Compound & Space group & Method & CIE 1976 lightness & Colour parameter a* & CIE b* & Chroma (C*$_{ab}$) \\
\hline
tetragonal LaAg$_4$Al$_2$ & I4/mmm & r2SCAN & 81 & -3 & 3 & 4 \\
tetragonal MgPt$_9$In$_2$ & P4/mmm & r2SCAN & 86 & -5 & 5 & 8 \\
orthorhombic CuSbS & Pnma & r2SCAN & 70 & 1 & -2 & 2 \\
orthorhombic Mg$_8$RuSn$_2$ & Immm & r2SCAN & 83 & -3 & -2 & 3 \\
trigonal Ti$_4$CNS$_2$ & P-3m1 & r2SCAN & 76 & -3 & 14 & 14 \\
L12 triiron aluminide & Pm-3m & r2SCAN & 84 & 3 & 7 & 7 \\
tetragonal Co$_3$MnN$_4$ & I-42m & r2SCAN & 80 & 0.00 & 1 & 1 \\
tetragonal La$_4$SbTe$_7$ & P-4m2 & r2SCAN+rVV10 & 60 & -1 & -9 & 9 \\
Y6Ru5Zn & Immm & r2SCAN & 75 & 4 & 10 & 11 \\
Mg3Rh4Sb & R-3m & r2SCAN & 78 & 0.00 & 2 & 2 \\
cubic Ru$_2$HfAl & Fm-3m & r2SCAN & 75 & -10 & 14 & 17 \\
orthorhombic Ba$_3$Au$_4$ & Cmcm & r2SCAN & 76 & 2 & 9 & 9 \\